First-principles data

According to vdW-DF3-opt2, CsKNaSb (space group P3̄m1) (remark: without LO-TO splitting) has a top zone-centre optical mode of 146 1/cm.

According to HSE06 hybrid DFT, AuAgIn₄ (space group P4/mmm) (remark: without LO-TO splitting) has a top zone-centre optical mode of 145 1/cm.